compound, symmetry, system, theory, remark, result
Mg₂GeO₄ (magnesium orthogermanate), Cmc2₁, -, r2SCAN, -, CBM effective mass 0.35 m₀
Ga₂AlAs₃, P3m1, at 1 GPa, HSE06, -, theoretical E_g 1.8 eV
RbTlCaF₄, I4mm, -, r2SCAN, -, electric field gradient (EFG) V_zz at rubidium nuclei -3.92 ×10²¹ V/m²; quadrupole asymmetry parameter for rubidium 0.00; Rb quadrupolar coupling constant C_Q (absolute value) 12.7 MHz; highest Rb NQR frequency 6.33 MHz; electric field gradient (EFG) V_zz at thallium nuclei -12.7 ×10²¹ V/m²; quadrupole asymmetry parameter for thallium 0.00
C₁₆H₁₆N₄O₄, P1̄, -, r2SCAN+rVV10, -, enthalpy of formation -0.3 eV/atom
Rb₂CaCl₂I₂, I4/mmm, -, r2SCAN+SOC, doubtful: it includes the strain energy of another functional's geometry, enthalpy of formation -2.2 eV/atom
cubic Ti₃AlN(110) on top of rhombohedral AlF₃(112̄0), -, -, r2SCAN+rVV10 with HSE06 band edges, this method failed a lab check: a barrier's change between two metals on one substrate, electron injection barrier 2.49 eV; hole injection barrier 8.26 eV
Mg₃NF₃, Pm3̄m, conduction electrons, HSE06 with spin–orbit coupling, -, S at carrier concentration 1e+18 cm⁻³ and T = 600 K -467 μV/K; S at carrier concentration 1e+19 cm⁻³ and T = 600 K -272 μV/K; S at carrier concentration 1e+20 cm⁻³ and T = 600 K -106 μV/K
YSc₄Pt₅, P4/mmm, -, r2SCAN, -, reflectance (λ = 450 nm) 26 %; reflectance (λ = 550 nm) 53 %; reflectance (λ = 633 nm) 60 %; reflectance (λ = 650 nm) 62 %
Ta4N5, I4/m, -, r2SCAN, -, linear thermal expansion coefficient α_a at 300 K 6.7 10⁻⁶/K; thermal expansion coefficient along the b axis at 300 K 6.7 10⁻⁶/K; α_c(300 K) 3.2 10⁻⁶/K
Fm-3m TiN(100) on F-43m YNiBi(100), -, -, r2SCAN+rVV10 with HSE06 band edges, this method failed a lab check: a barrier's change between two metals on one substrate, electron injection barrier 0.153 eV; hole injection barrier 0.0661 eV
Zn7P10, Fdd2, "O on P's site, site 16b at 0.08 0.25 0.21, in the growth that favours it most", r2SCAN with HSE06 band edges, -, formation energy for E_F in the middle of the band gap 1.79 eV
CaMg₇Ni₅, Imm2, -, r2SCAN, -, electric field gradient (EFG) V_zz at calcium nuclei 0.39 ×10²¹ V/m²; quadrupole asymmetry parameter for calcium 0.88; Ca quadrupolar coupling constant C_Q (absolute value) 0.389 MHz; highest Ca NQR frequency 0.076 MHz
CuScTe₂ (011̄2), P3m1, -, r2SCAN, -, surface energy per unit area 0.3 J/m^2
Pd(O₂)Cl₂, P1̄, -, r2SCAN+rVV10, -, distance to the convex hull 50 meV/atom; cohesive energy (E_coh) 2.98 eV/atom; density 3.40 g/cm^3
NbSe (niobium monoselenide), P6₃/mmc, on the lattice of NbS, PET-MAD-S 1.6 (machine-learned potential), -, softest optical mode frequency at q = 0 (negative if unstable) 177.9 cm⁻¹
double perovskite Pb₂MgTeO₆, Fm3̄m, -, r2SCAN, -, electric field gradient (EFG) V_zz at lead nuclei 0.00 ×10²¹ V/m²; electric field gradient (EFG) V_zz at magnesium nuclei 0.00 ×10²¹ V/m²; electric field gradient (EFG) V_zz at tellurium nuclei 0.00 ×10²¹ V/m²; electric field gradient (EFG) V_zz at oxygen nuclei 9.58 ×10²¹ V/m²; quadrupole asymmetry parameter for oxygen 0.00; O quadrupolar coupling constant C_Q (absolute value) 5.93 MHz
orthorhombic cesium calcium iodide, Pnma, -, r2SCAN and r2SCAN+rVV10, -, highest polar LO phonon frequency 204 cm⁻¹
K₃Fe₂Co₄As₆, C2/m, "j: 1.05, double counting: fixed, kelvin: 600", r2SCAN+DMFT at 600 K with J = 1.05 eV and a fixed double counting, -, "smaller of the magnetic-ion shares of the valence and conduction band edge states in DMFT, taken as 0 when no gap exists or a wide band sets it 0.00 %"
Ba₂Au₁₅In₂, R3̄m, -, r2SCAN, -, electric field gradient (EFG) V_zz at barium nuclei 6.14 ×10²¹ V/m²; quadrupole asymmetry parameter for barium 0.00; Ba quadrupolar coupling constant C_Q (absolute value) 35.0 MHz; highest Ba NQR frequency 17.5 MHz; electric field gradient (EFG) V_zz at indium nuclei -10.6 ×10²¹ V/m²; quadrupole asymmetry parameter for indium 0.00
Co₂Cr₃O₁₂, Pbcn, -, r2SCAN+U, -, mean net atomic charge of Co from Bader analysis 1.87 e; mean net atomic charge of Cr from Bader analysis 2.24 e; mean net atomic charge of O from Bader analysis -0.87 e
CoMnO₄, P1̄, -, r2SCAN+U, -, distance to the convex hull 96 meV/atom; density 5.52 g/cm^3
YCl3·6H2O, P2/c, -, r2SCAN, -, r2SCAN E_g w/o SOC 6.15 eV
c-boron nitride, -, Vac_N–Vac_B complex, HSE06, v_N can rearrange into a lower defect, pairing energy (positive means attraction) for Vac_B (q = 0) + Vac_N (q = +2) ⇌ (Vac_B–Vac_N) (q = +2) 3.13 eV; pairing energy (positive means attraction) for Vac_B (q = 0) + Vac_N (q = +1) ⇌ (Vac_B–Vac_N) (q = +1) 2.61 eV; pairing energy (positive means attraction) for Vac_B (q = -1) + Vac_N (q = +1) ⇌ (Vac_B–Vac_N) (q = 0) 3.03 eV; pairing energy (positive means attraction) for Vac_B (q = -2) + Vac_N (q = +1) ⇌ (Vac_B–Vac_N) (q = -1) 3.47 eV
"tetragonal AgInSe₂(103)/tetragonal AgInS₂(103) junction, coincidence cell 3", -, -, r2SCAN+rVV10, -, interfacial separation energy per unit area 1.35 J/m^2; minimum atom–atom separation across the interface 2.48 angstrom; interfacial dipole shift -0.46 eV
FrAgGeF₆, P312, -, r2SCAN, -, average Bader volume of Fr 42.9 Å3; average Bader volume of Ag 22.2 Å3; average Bader volume of Ge 5.5 Å3; average Bader volume of F 16.0 Å3
BiSc₂OsO₈, Cmmm, -, HSE06, -, theoretical E_g 1.1 eV
Lu₂AsBi, R3̄m, -, HSE06, -, softest optical mode frequency at q = 0 (negative if unstable) 83.83 cm⁻¹
Hf₂ZrCo₄As₄, Pm, -, r2SCAN, -, largest local spin moment inside an integration sphere 1.20 μB
Mo₂As₂P, Cm, -, r2SCAN, -, enthalpy of formation -0.4 eV/atom
LaScSiPO3N3, C2, temperature: 300, "Boltzmann equation in PET-MAD, on a structure that the potential relaxed and DFT didn't", -, "mean lattice thermal conductivity κ_L at 300 K (BTE, machine learning potential) 6.22 W m-1 K-1; κ_L along the highest-κ_L direction (BTE, MLIP, 300 K) 8.12 W m-1 K-1; lowest principal lattice thermal conductivity (LTC) at 300 K from a phonon BTE calculation with a machine learning potential (MLP) 4.74 W m-1 K-1; highest-to-lowest directional ratio of lattice thermal conductivity κ_l at 300 K obtained by solving the BTE with a machine learning potential (MLP) 1.71; Tr(κ_L)/3 of the isotope-pure crystal at 300 K from the phonon Boltzmann equation with an ML interatomic potential 6.23 W m-1 K-1; MLIP-BTE average phonon linewidth normalized by frequency at 300 K 1.24 %"
DyAl₂C₂, P3̄m1, -, r2SCAN, -, mean atomic volume 13 A^3/atom
Zr₃Co₂RhGa₃, P6̄2m, -, r2SCAN with spin–orbit coupling, -, Co orbital moment for magnetization along the a axis 0.046 μB